* ScAg3 (Pm-3n): DFT (r2SCAN) Re(ε) at 633 nm -12, imaginary part of the relative permittivity at 633 nm 29
* Mg2PdGa6 (C2/m): DFT (r2SCAN) Re(ε) at 633 nm -19, imaginary part of the relative permittivity at 633 nm 30
* CsNi2F6 (Fd-3m): r2SCAN+U Re(ε) at 633 nm 1.3, imaginary part of the relative permittivity at 633 nm 0.34
* MgPd14Bi (P4/mmm): DFT (r2SCAN) Re(ε) at 633 nm -12, imaginary part of the relative permittivity at 633 nm 20
* Y2NiIrSi4 (Amm2): DFT (r2SCAN) Re(ε) at 633 nm 2.7, imaginary part of the relative permittivity at 633 nm 14
* SrPd3Zn9 (C2/m): DFT (r2SCAN) Re(ε) at 633 nm -15, imaginary part of the relative permittivity at 633 nm 12
* Hf2RuPd (Fm-3m): DFT (r2SCAN) Re(ε) at 633 nm -3.6, imaginary part of the relative permittivity at 633 nm 8.8
* HfIn3 (I4/mmm): DFT (r2SCAN) Re(ε) at 633 nm 19, imaginary part of the relative permittivity at 633 nm 42
* Rb2KZnF6 (I4/m): DFT (r2SCAN) Re(ε) at 633 nm 2.0, imaginary part of the relative permittivity at 633 nm 0.09
* YScCu2Si2 (P-3m1): DFT (r2SCAN) Re(ε) at 633 nm -3.9, imaginary part of the relative permittivity at 633 nm 16
* Hf4Rh5In (P4/mmm): DFT (r2SCAN) Re(ε) at 633 nm -0.72, imaginary part of the relative permittivity at 633 nm 11
* MgAg3Al2 (P6_3/mmc): DFT (r2SCAN) Re(ε) at 633 nm -16, imaginary part of the relative permittivity at 633 nm 20
* Rh6IrPd (P4/mmm): DFT (r2SCAN) Re(ε) at 633 nm -37, imaginary part of the relative permittivity at 633 nm 31
* NbMn4Rh (F-43m): DFT (r2SCAN) Re(ε) at 633 nm 0.08, imaginary part of the relative permittivity at 633 nm 32
* MoMnAl2 (P4mm): DFT (r2SCAN) Re(ε) at 633 nm 22, imaginary part of the relative permittivity at 633 nm 30
* SrPd2Zn4 (P4_2/mnm): DFT (r2SCAN) Re(ε) at 633 nm -6.5, imaginary part of the relative permittivity at 633 nm 16
* LaAuSb2 (P4/nmm): r2SCAN+rVV10 Re(ε) at 633 nm 11, imaginary part of the relative permittivity at 633 nm 22
* La8CSe4S3 (R-3m): r2SCAN+rVV10 Re(ε) at 633 nm -0.39, imaginary part of the relative permittivity at 633 nm 3.1
* LaScPd2Zn2 (P-3m1): DFT (r2SCAN) Re(ε) at 633 nm -6.6, imaginary part of the relative permittivity at 633 nm 10
* Ti3PtC (Cmcm): DFT (r2SCAN) Re(ε) at 633 nm -0.99, imaginary part of the relative permittivity at 633 nm 20
* Sr2MgCu2Zn (Ibam): DFT (r2SCAN) Re(ε) at 633 nm -12, imaginary part of the relative permittivity at 633 nm 15
* HfCoPdZn (F-43m): DFT (r2SCAN) Re(ε) at 633 nm 0.87, imaginary part of the relative permittivity at 633 nm 17
* Y3InSe2 (Immm): r2SCAN+rVV10 Re(ε) at 633 nm 1.6, imaginary part of the relative permittivity at 633 nm 12
* MgAu2In (Pmmn): DFT (r2SCAN) Re(ε) at 633 nm -26, imaginary part of the relative permittivity at 633 nm 25
* NbNiB (Cmcm): DFT (r2SCAN) Re(ε) at 633 nm 5.0, imaginary part of the relative permittivity at 633 nm 26
* RhPdPt6 (P4/mmm): DFT (r2SCAN) Re(ε) at 633 nm -22, imaginary part of the relative permittivity at 633 nm 25
* BaPtCuBi2 (P2_1/m): r2SCAN+rVV10 Re(ε) at 633 nm 3.4, imaginary part of the relative permittivity at 633 nm 12
* LaMg2 (P63/mmc): DFT (r2SCAN) Re(ε) at 633 nm -13, imaginary part of the relative permittivity at 633 nm 18
* Ti2RuAl3 (P6_3/mmc): DFT (r2SCAN) Re(ε) at 633 nm -4.6, imaginary part of the relative permittivity at 633 nm 21
* CrMnIrGa (F-43m): DFT (r2SCAN) Re(ε) at 633 nm 7.8, imaginary part of the relative permittivity at 633 nm 24
* SrScPt (P4/nmm): DFT (r2SCAN) Re(ε) at 633 nm -5.9, imaginary part of the relative permittivity at 633 nm 14
* Sc3Ru (Cmcm): DFT (r2SCAN) Re(ε) at 633 nm -1.2, imaginary part of the relative permittivity at 633 nm 20